Calculated properties

r2SCAN+U run on orthorhombic RbPuF4 in Pnma, No. 62 finished: net magnetic moment μ = 0.00 Bohr magnetons per atom
r2SCAN meta-GGA run on CoNiIr2 in Cm finished: ΔEf = 0.04 eV/atom
r2SCAN with HSE06 band edges run on interface between TaRu and GaSb(110) (remark: this method failed its lab check) finished: ΦBn = 0.41 eV, ΦBp = 0.13 eV
HSE06 hybrid DFT run on orthorhombic Ba2SnSbSe5 in Cmc21, No. 36 finished: calculated band gap = 0.00 eV
r2SCAN+U+rVV10 shifted to the HSE06 gap run on orthorhombic Co2MnO6 in Cmce, No. 64 finished: calculated absorption onset relative to the band gap = 0.24 eV, energy at which direct absorption first reaches 10 per micrometre = 2.91 eV, direct optical absorption coefficient α at λ = 589 nm = 0.00 per μm, ideal PCE at 0.5 μm absorber thickness (direct transitions only) = 10.7 %
HSE06 hybrid DFT run on monoclinic Na2Ti6O13 in C2/m, No. 12, geometry optimized with r2SCAN finished: calculated min. direct gap = 4.65 eV [expt.: band gap = 3.5 eV (powder)]
HSE06 hybrid DFT run on rhombohedral Be2BO3H in R-3c, No. 167, under biaxial strain of +1.5% in the (0001) plane finished: lattice parameter along the a axis = 4.502 Å, lattice constant c = 23.20 Å, ρ_calc = 1.905 g/cm^3, mean NN distance = 1.411 Å, minimum first-shell distance around Be = 1.457 Å, maximum distance from Be to its first-shell neighbors = 1.637 Å
PBE0 run on hafnon (HfSiO4), complex of a Si-on-Hf antisite and substitutional Al on the Si site (remark: Al_Si–Si_Hf can rearrange into a lower defect) finished: (0/-1) acceptor level above the valence band = 1.38 eV, (-1/-2) double acceptor level above the valence band = 5.99 eV, (-2/-3) triple acceptor level above the valence band = 6.34 eV
r2SCAN meta-GGA run on hexagonal ScCrS3 in P6322, No. 182 finished: bulk modulus B0 = 91 GPa
r2SCAN+SOC run on monoclinic ordered Sc0.125Al0.875N in Cm, No. 8, electrons finished: maximum PF/τ at 300 K with a Seebeck coefficient of at least 100 μV/K in magnitude = 2.3 ×10¹⁰ W/(m K² s), maximum PF/τ at 600 K with a Seebeck coefficient of at least 100 μV/K in magnitude = 15 ×10¹⁰ W/(m K² s)
r2SCAN meta-GGA run on orthorhombic NaLiSe in Pnma, No. 62 finished: bulk modulus B0 = 33 GPa
PET-OMat-S (machine-learned potential) run on tetragonal GaB2N2P in I-4m2, No. 119 finished: bulk modulus B0 = 192 GPa
r2SCAN meta-GGA run on monoclinic ordered Ba1.5Ca0.5LaN2 in Pm, No. 6, at 4.5 GPa finished: calculated band gap = 0.00 eV
r2SCAN with the coupling to phonons run on cubic Zr3Nb3C in Fd-3m, No. 227, spin-orbit: if heavy finished: Sommerfeld constant from r2SCAN with any spin-orbit coupling correction included = 53.02 mJ/(mol K²)
r2SCAN+rVV10 with HSE06 band edges run on Fm-3m Al(110) on P-4m2 AlInAs2(100) [zincblende (110)], fit 3 (remark: this method failed a lab check: a barrier's change between two metals on one substrate) finished: ΦBn = 0.603 eV, ΦBp = 0.795 eV
r2SCAN meta-GGA run on rhombohedral CsK2In3F12 in R-3m, No. 166 finished: ab-plane effective electron mass = 0.61 m₀, electron effective mass along [001] = 0.75 m₀